* KCdAs (P4/nmm, tetragonal), temperature: 300, doping: 20: r2SCAN with spin-orbit coupling conductivity effective mass at an electron concentration of 10²⁰ cm⁻³ and 300 K 0.24 mₑ, maximum n-type power factor at 300 K (τ = 10 fs) 1.3 μW/(cm K²), n-type PF_max (best axis, 300 K, τ = 10 fs) 1.4 μW/(cm K²), hole conductivity effective mass m*_c (p = 10²⁰ cm⁻³, T = 300 K) 0.65 mₑ, power factor S²σ at optimal hole doping at 300 K for a relaxation time of 10 fs 10.5 μW/(cm K²), maximum p-type power factor along the best axis at 300 K (τ = 10 fs) 15.7 μW/(cm K²)